Ba4N2HCl (space group R-3m, #166) by r²SCAN -> unit-cell volume (hexagonal axes) 621.3 Å³, number of atoms in the cell 24, volume per atom 25.89 Å³